Calculated properties

* manganese iridium germanide Mn3IrGe (#198), dilute point defect B(Ge): DFT-r2SCAN (remark: with a chemical potential of -0.21 eV for the replaced atom) enthalpy of solution from the pure element 0.77 eV
* Au4Al (I4/m): DFT-r2SCAN mean ε2 over 800–2500 nm (interband only, no Drude term) 33
* Sc5SiTe5 (#12): r2SCAN+rVV10 resistivity × MFP, worst axis 44.6 ×10⁻¹⁶ Ω m²
* La-Zn-In compound La6Zn5In (#65): DFT-r2SCAN lanthanum 5d density of states at the Fermi energy per eV per lanthanum atom 1.56, lanthanum 4f density of states at the Fermi energy per eV per lanthanum atom 0.15, zinc 3d density of states at the Fermi energy per eV per zinc atom 0.020, indium 5s density of states at the Fermi energy per eV per indium atom 0.047, indium 5p density of states at the Fermi energy per eV per indium atom 0.83
* I-42d ZnGeAs2(100) covered by I-42d ZnSiAs2(100), coincidence cell 3: r2SCAN+rVV10 (remark: not checked against measurements) valence band lineup (ZnSiAs2 measured from ZnGeAs2) -0.24 eV, conduction band lineup (ZnSiAs2 measured from ZnGeAs2) 0.49 eV
* HfTeS (#156): r2SCAN+rVV10 sliding barrier ΔE_slide 2.12 meV/Å^2, sliding energy barrier (higher value if there are two interlayer gaps) 2.12 meV/Å^2
* Ba2LaFe3O9 (P-3m1): r2SCAN+U shifted to the HSE06 gap theoretical onset–gap separation (E_onset − E_gap) 0.07 eV, E_onset (direct absorption, α = 10/μm) 0.69 eV, linear absorption coefficient (direct transitions, 589 nm) 34 per μm, ideal solar cell efficiency η (thickness L = 0.5 μm, direct absorption) 18.6 %
* Ti-Co compound Ti6Co7 (#166), (10-11) surface, 4.0 Å slab: DFT-r2SCAN (remark: doubtful) net magnetization 0.4 μB per atom
* indium gallium aluminum phosphide In2GaAlP4 (#156): PET-OMat-S (machine-learned potential) cell volume per atom 24 Å3/atom
* rubidium platinum telluride Rb2Pt3Te4 (#69): r2SCAN+rVV10 heat of formation -0.7 eV/atom
* Au8In2Bi (P-1): DFT-r2SCAN C24 -0.4 GPa, C25 -2.7 GPa, C26 -0.1 GPa, C34 0.1 GPa, C35 4.5 GPa, C36 0.1 GPa
* Ba-Rh-Ga compound BaRh2Ga2 (#139): DFT-r2SCAN hyperbolic bandwidth 0.00 eV, CIELAB chroma 5, L* 76, color coordinate a* 5, yellowness (b*) -1, smallest eigenvalue of the plasma frequency tensor 2.74 eV
* PtIrSe4 (P2/m): r2SCAN+rVV10 R(450 nm) 47 %, R(550 nm) 45 %, R(633 nm) 44 %, R(650 nm) 44 %
* α-quartz GeO2, Si(Ge)–N(O): DFT-HSE06 net magnetic moment of the defect with charge +1 2 μ_B, net magnetic moment of the defect with charge 0 1 μ_B, net magnetic moment of the defect with charge -1 0 μ_B
* NbCoRu (P63/mmc), (11-20) surface: DFT-r2SCAN E_vac − EF 4.7 eV
* Ta2Zr2In2AlGa (#99), SL with (m, n) = (1, 1): SCAN electronic density of states near the Fermi level (within about 0.4 eV) 0.439 states/eV per atom
* In3HfF7 (Cm), holes: r2SCAN + SOC Seebeck coefficient at 600 K and a carrier concentration of 1e+18 cm⁻³ 713 μV K⁻¹, Seebeck coefficient at 600 K and a carrier concentration of 1e+19 cm⁻³ 514 μV K⁻¹, Seebeck coefficient at 600 K and a carrier concentration of 1e+20 cm⁻³ 316 μV K⁻¹, Seebeck coefficient at 600 K and a carrier concentration of 1e+21 cm⁻³ 121 μV K⁻¹
* Y-In-Sn compound Y2InSn3 (#38), spin-orbit: if heavy: the bands' velocities (r2SCAN, with PBEsol's spin-orbit correction) ωp (r2SCAN + SOC correction, if any) 4.59 eV
* Hf-Cu-In compound HfCu8In3 (#8), point defect Zn(In) (next to 12 Cu, 3 Hf and 1 In), 1-in-9 replacement: DFT-r2SCAN length of lattice vector a 8.565 Å, cell length b 4.944 Å, c lattice constant 8.618 Å, average bond length at the dopant site (16 nearest neighbors) 2.892 Å, per-atom volume change ΔV/V0 -1.093 %
* Hf2ZrPt4Sb4 (I-42m), electrons: r2SCAN + SOC (remark: The undoped crystal's own electrons and holes change the coefficient by 10 μV/K or more up to 10¹⁸ per cm³ at 900 K, and the second set's often at heavier doping and lower temperature too. Those values hang on the gap, and on giving electrons and holes the same relaxation time. HSE06 gives these bands a gap of 1.33 eV) Seebeck coefficient at 900 K and a carrier concentration of 1e+18 cm⁻³ -687 μV K⁻¹, Seebeck coefficient at 900 K and a carrier concentration of 1e+19 cm⁻³ -539 μV K⁻¹, Seebeck coefficient at 900 K and a carrier concentration of 1e+20 cm⁻³ -346 μV K⁻¹, Seebeck coefficient at 900 K and a carrier concentration of 1e+21 cm⁻³ -169 μV K⁻¹
* ytterbium iron oxide YbFe2O4 (#166): PBE+D3 (remark: D3 may have made this false) heat of formation -1.9 eV/atom
* rubidium zinc oxide Rb2Zn2O3 (#12): r2SCAN + SOC hole-band spin splitting 0.00 meV, valence-band spin-splitting strength αv 0.00 eV Å, conduction-band spin splitting 0.00 meV, spin-splitting coefficient α for conduction electrons 0.00 eV Å
* Cu2CdSiSSe3 (#8), uniaxial [100] strain of +1.6%, laterally clamped: PET-MAD-S 1.6+D3(BJ) (machine-learned potential) lowest ω_opt(Γ) (< 0 if imaginary) 45.44 1/cm
* Zn-Sn-O glass (cation ratio Zn:Sn = 70:30): r2SCAN+rVV10 (remark: a learned potential made the glass; this method failed its lab check; its conductivities tend to be low) thermal conductivity at 600 K from Allen-Feldman theory 0.905 W m⁻¹ K⁻¹
* NaBrF2 (#166): WC cell volume per atom 19 Å3/atom
* barium zirconium titanium oxide Ba3ZrTi2O9 (#164): DFT-PBEsol electron effective mass m* 0.60 m0
* niobium aluminum phosphide Nb5AlP2 (#140): DFT-r2SCAN EPC constant λ 0.50, Σλ_ν/λ for the three lowest phonon branches (ν = 1–3) 7 %, superconducting transition temperature 1.7 K, Tc (anisotropic) 1.8 K, McMillan superconducting critical temperature 1.9 K, Allen-Dynes superconducting critical temperature 1.9 K
* ordered BCl0.5Br2.5 (#6), external pressure of 1 GPa: HSE06+D3 theoretical lowest direct band-gap energy E_dir 5.268 eV
* low-temperature libethenite (Cu2(PO4)(OH)): r2SCAN+U electric field gradient Vzz at H 3.92 ×10²¹ V/m², electric field gradient asymmetry η at the hydrogen nucleus 0.03, abs(CQ) for H 0.271 MHz, highest zero-field quadrupole resonance frequency of the H nuclei 0.205 MHz, electric field gradient Vzz at P 2.36 ×10²¹ V/m², electric field gradient asymmetry η at the phosphorus nucleus 0.74
* FeSi-type RuSi: DFT-r2SCAN modulus of rigidity 113.6 GPa, E 291 GPa
* Mg-Y-Zn-Cd compound MgY2Zn2Cd2 (#2): DFT-r2SCAN electronic density of states near the Fermi level (within about 0.4 eV) 0.546 states/eV per atom
* barium neptunium selenide BaNpSe3 (#62): r2SCAN+rVV10 shortest Np–Se bond length 2.72 Å, shortest Ba–Se bond length 3.34 Å